{"compound": "tetragonal GaPt2Zr2Sb", "space_group": "I-42d", "method": "r²SCAN", "Pugh's ductility index (B/G)": 2.25, "longitudinal acoustic velocity [km/s]": 4.78, "transverse speed of sound [km/s]": 2.52, "Debye sound velocity vD [km/s]": 2.82, "Debye temp. [K]": 306, "minimum lattice thermal conductivity [W/m-K]": 0.72}
{"compound": "EuYBiAuO6", "space_group": "P-1", "method": "r²SCAN", "D_calc [g cm⁻³]": 8.42, "energy relative to competing phases [meV/atom]": 18, "cohesive energy (E_coh) [eV per atom]": 5.07, "electronic DOS g(EF) [per eV per atom]": 0.28}
{"compound": "Ca2Mg2PuN4", "space_group": "C2/m", "method": "r²SCAN", "electric field gradient Vzz at Ca [×10²¹ V/m²]": 5.36, "EFG asymmetry parameter η at the Ca site": 0.15, "magnitude of the Ca quadrupole coupling constant [MHz]": 5.29, "highest pure quadrupole resonance frequency of calcium [MHz]": 1.13, "electric field gradient Vzz at Mg [×10²¹ V/m²]": -2.23, "EFG asymmetry parameter η at the Mg site": 0.50}
{"compound": "C10H12CuN2O8S2", "space_group": "P21/c", "method": "r2SCAN+rVV10", "conduction-band effective mass [m₀]": 24.00}